{"formula": "Ag2B2SeS3", "sg": "C2", "xc": "DFT (r2SCAN)", "highest polar LO phonon frequency [cm-1]": 682}
{"formula": "orthorhombic Ba4CaCu2O6(CO3)", "sg": "Amm2", "xc": "DFT (r2SCAN)", "highest polar LO phonon frequency [cm-1]": 1469}
{"formula": "ullmannite-type BiIrSe", "xc": "DFT (r2SCAN)", "highest polar LO phonon frequency [cm-1]": 215}
{"formula": "alpha-Na2S2", "xc": "DFT (r2SCAN)", "highest polar LO phonon frequency [cm-1]": 273}
{"formula": "monoclinic Ag2CdSiTe2Se2", "sg": "C2", "xc": "r2SCAN and r2SCAN+rVV10", "highest polar LO phonon frequency [cm-1]": 413}
{"formula": "orthorhombic CsNdCdTe3", "sg": "Cmcm", "xc": "r2SCAN and r2SCAN+rVV10", "highest polar LO phonon frequency [cm-1]": 168}
{"formula": "tetragonal SrMn2As2", "sg": "I4/mmm", "xc": "r2SCAN and HSE06", "highest polar LO phonon frequency [cm-1]": 248}
{"formula": "orthorhombic Ba2TiS4", "sg": "Pnma", "xc": "r2SCAN and r2SCAN+rVV10", "highest polar LO phonon frequency [cm-1]": 505}